Calculated properties

monoclinic MoO7TeZn2 (P21), cobalt-on-zinc substitution, 2a position with (x, y, z) = (0.02, 0, 0.26) by r2SCAN with HSE06 band edges → 300 K emission peak width (FWHM) for capture of a CBM electron by the +1 charge state 0.56 eV